Simulation summary

formula  space group  system  theory  remark  result
AuAg₃Hf₂  P4mm  -  DFT-r2SCAN  -  nearest neighbours (Ag–Ag) 2.85 Å; nearest neighbours (Hf–Au) 2.88 Å; nearest neighbours (Ag–Au) 2.89 Å; nearest neighbours (Hf–Ag) 2.90 Å
SnCs₂Br₅Cl  I4mm  -  r²SCAN+rVV10 shifted to the HSE06 gap  -  calculated onset above band gap 0.49 eV; onset of direct absorption at 10 per μm 3.76 eV; direct absorption at 589 nm 0.00 per μm; efficiency of an ideal solar cell 0.5 μm thick by direct absorption 5.6 %
AlMnIr₂  P4/mmm  -  r²SCAN+SOC  -  orbital moments (spins along [1 −1 0], Mn) 0.050 μB; orbital moments (spins along [110], Mn) 0.050 μB
Au₉Pt₃Sr  C2/m  -  DFT-r2SCAN  -  resistivity times mean free path along worst axis 23.8 ×10⁻¹⁶ Ω m²
Al₄La₃Si₂  C2/m  -  DFT-r2SCAN  -  field gradient Vzz (Si) -0.83 ×10²¹ V/m²; field gradient's asymmetry (Si) 0.21
CeAl₂CmO₆  Imm2  -  r²SCAN+U  -  electrons per atom (filled shells, Ce 5d) 1.2; band centre from the valence band top (filled shells, Ce 5d) -5.08 eV; electrons per atom (filled shells, Ce 4f) 1.2; band centre from the valence band top (filled shells, Ce 4f) -0.36 eV; electrons per atom (filled shells, Al 3p) 0.6; band centre from the valence band top (filled shells, Al 3p) -6.36 eV
CrRh3O6  R3  -  DFT-HSE06  the magnetic order is undecided  net moment 0.30 μB per atom
K2TaF6  P42/mnm  -  DFT-HSE06  -  calculated band gap 2.05 eV
CrMgO₄  Cmcm  v_O center, site 8f at 0 0.25 0.04  r²SCAN with HSE06 band edges  further charges may be stable  zero phonon line (electron capture at charge +2) 2.08 eV; relaxation energy (electron capture at charge +2) 0.76 eV; classical barrier to nonradiative capture (electron capture at charge +2) 0.57 eV; emission peak if radiative (electron capture at charge +2) 1.31 eV
Ag₃PS₄  P-43m  -  PET-OMAD-S (machine-learned potential)  without LO-TO splitting  top optical phonon 471 cm⁻¹
CrMoW₆  P4/mmm  -  DFT-r2SCAN  -  absorption of a small sphere in water (400 to 700 nm) 9.9 μm²/μm³; absorption of a small sphere in water (700 to 1350 nm) 4.6 μm²/μm³
ordered Hf₀.₅Ti₀.₅SiO₄  I-4m2  -  DFT-r2SCAN  -  mean Bader basin volume (Hf) 9.2 Å³; mean Bader basin volume (Ti) 7.0 Å³; mean Bader basin volume (Si) 2.8 Å³; mean Bader basin volume (O) 12.7 Å³